When a two-dimensional structure of CrSeI (P21/m, No. 11) (1-layer) is calculated with DFT-LDA, the effective mass of electrons is 0.52 m_0. When FrAgSnCl2F4 (C2) is calculated with GGA-PBEsol, the effective mass of electrons is 0.62 m_0. We ran HLE17 on NaAgO2 (Cmcm) and found that its effective mass of electrons is 0.95 m_0. We ran r2SCAN+rVV10 on MgPuBr4 (P2/m) and found that its effective mass of electrons is 0.59 m_0. When KPb2InBr6 (R3) is calculated with r2SCAN+rVV10, the effective mass of electrons is 1.00 m_0. We ran r2SCAN+D4 on Cd3Be5S4Se4 (P3m1) (at 16 GPa) and found that its effective mass of electrons is 0.33 m_0. We ran r²SCAN on ReTlKF6 (P-31c, No. 163) and found that its effective mass of electrons is 2.40 m_0. We ran r2SCAN+rVV10 on HgAg2I3Br (Cm, No. 8) and found that its effective mass of electrons is 0.28 m_0. We ran r²SCAN on AgSrBaP (F-43m, No. 216) and found that its effective mass of electrons is 0.16 m_0. When Ga5P4Sb (Imm2) is calculated with SG4 (remark: doubtful), the effective mass of electrons is 0.30 m_0. We ran GGA-PBEsol on KBr2Cl (R-3m, No. 166) and found that its effective mass of electrons is 0.96 m_0. When SnMoS2Te2 (C2, No. 5) is calculated with GGA-PBEsol (remark: doubtful: it relaxed to a cell whose proportions differ from the given one's by over 8%), the effective mass of electrons is 0.82 m_0. When Ba2CN2BrCl (Cm, No. 8) is calculated with r²SCAN, the effective mass of electrons is 0.47 m_0. We ran AM05 on AlPdTiLi (F-43m, No. 216) and found that its effective mass of electrons is 2.12 m_0. When C14H6Mn2O6 (P-1, No. 2) (6 GPa) is calculated with HSE06+D3 (remark: doubtful), the effective mass of electrons is 4.68 m_0. When V6O7F5 (P1, No. 1) is calculated with r2SCAN+U, the effective mass of electrons is 2.10 m_0.